Computed values

| Formula | Symmetry | Theory | Mean linear thermal expansion at 300 K [ppm/K] | Mean linear thermal expansion from 300 to 1000 K [ppm/K] | Fully quasi harmonic thermal expansion at 300 K [ppm/K] | Mean Gruneisen parameter at 300 K | Thermal pressure at 300 K [MPa/K] | Zero point swelling [% of volume] |
|---|---|---|---|---|---|---|---|---|
| LuVO3 | Pnma | r2SCAN+U | 7.4 | 8.7 | 7.6 | 1.51 | 4.4 | 0.69 |
| chalcopyrite In0.5Al0.5As | - | r2SCAN+rVV10 | 4.8 | 5.4 | 4.9 | 0.65 | 0.98 | 0.37 |